DFT results

Calculations on monoclinic Pb3SnCa2Sr2Te8 in No. 12 with PET-OMAD-S (machine-learned potential) yield a unit cell volume (32 atoms) of 1078 Å³.